Simulation summary

Q: What does DFT (PBEsol) give for Hf2InB2 (Cmmm, No. 65)?
A: The conventional cell volume is 144.6 Å³ and the number of atoms in the cell is 10.